DFT results

| Crystal | Space group | Case | Theory | Computed band gap [eV] | measured |
|---|---|---|---|---|---|
| Zn3RbF9 | P6/mmm | - | hybrid DFT (HSE06) | 0.0 | - |
| sphalerite (ZnS) | - | biaxial ε∥ = -2%, (111) plane | DFT (LDA) | 1.9 | unstrained ZnS (sphalerite, F-43m): band gap = 3.6 eV |
| cubic V2HfO7 | Pa-3 | - | hybrid DFT (HSE06) | 4.2 | - |
| CsScCdBr6 | P312 | - | DFT-PBEsol | 2.9 | - |
| zinc-blende BP | - | using the r²SCAN-relaxed structure | hybrid DFT (HSE06) | 2.0 | band gap = 2.0 eV (298 K) |
| CaSnAs2O8 | C2/m | - | hybrid DFT (HSE06) | 4.3 | - |
| Y3Ni8Zn | R3m | - | DFT (r2SCAN) | 0.0 | - |
| PbSeS | P2/m | 1 + 1 superlattice | DFT (r2SCAN) | 0.5 | - |
| Ta4Ge3P | R-3m | - | hybrid DFT (HSE06) | 0.0 | - |
| VHfNaSe4 | Cm | - | hybrid DFT (HSE06) | 1.0 | - |
| Gd2CuO4 | I4/mmm | (100) surface, 7.7 Å film | optPBE-vdW | 0.0 | bulk Gd2CuO4 (I4/mmm): optical gap = 1.36 eV |
| SrWN3 | P21/c | - | DD-RSH-CAM with spin-orbit coupling | 1.8 | - |
| V4Se7S | P3m1 | magnetic ordering: ferromagnetic | HSE06+D3(BJ) | 0.0 | - |
| HgP2 | P4_32_12 | - | r²SCAN+SOC | 1.4 | - |
| AlNi12Si3 | P4/mmm | ε_[001] = +4.5%, uniaxial | TM | 0.0 | - |
| NpSbBr6 | C2 | - | hybrid DFT (HSE06) | 3.2 | - |